DFT results

compound  symmetry  system  method  percentage of magnetic-ion-derived states at the poorer edge of the DMFT gap E_g, reported as 0 if E_g is zero or set by a wide band [%]  electronic heat capacity coefficient by DMFT [mJ/(mol K²)]
HfTi₂N  Cmmm  -  r2SCAN+DMFT at 600 K with a fixed double counting  0.00  3.64
Sc₃NiGe₂  Pnma  -  PBEsol+DMFT at 600 K with a fixed double counting  0.00  7.68
TiNbSe₂  P6₃/mmc  double counting: fixed, bands: pbesol, kelvin: 600  PBEsol+DMFT at 600 K with a fixed double counting  0.00  7.2
TiCoRhIn  F4̄3m  double counting: fixed, bands: r2scan, kelvin: 600  r2SCAN+DMFT at 600 K with a fixed double counting  0.00  21.2
Ti12Mn12C5  F-43m  double counting: fixed, bands: pbesol, kelvin: 600  PBEsol+DMFT at 600 K with a fixed double counting  0.00  220
PdTe5  P2/m  -  PBEsol+DMFT at 600 K with a fixed double counting  0.00  6.12
Sc₃Fe₂Si₃  Cmcm  -  PBEsol+DMFT at 600 K with a fixed double counting  0.00  12.24
Ti₄MnCo₃  Im3̄m  double counting: fixed, bands: r2scan, kelvin: 600  r2SCAN+DMFT at 600 K with a fixed double counting  0.00  19.2